We ran rev-vdW-DF2 on As2Te2S (R-3m) and found that its IP of the freestanding monolayer is 5.11 eV, its total magnetic moment per area of an isolated single layer is 0 μB per nm², its computed offset of the lowest direct gap above the band gap E_g in a free-standing single layer is 0.16 eV and its computed band gap shift of the free-standing single layer relative to the bulk is 0.39 eV.